When Pb3HfTi2O9 (Pm) is calculated with MACE-MPA-0 (machine-learned potential), the volume is 14.4 Å³/atom.

We ran r²SCAN shifted to the HSE06 gap + spin-orbit coupling on trigonal TlPbScCl6 (P-31c) and found that its refractive index at long wavelengths is 1.91, its electronic permittivity is 3.64, its refractive index at 589 nm is 1.97, its birefringence at long wavelengths is 0.069, its birefringence at 589 nm is 0.081 and its Abbe number is 21.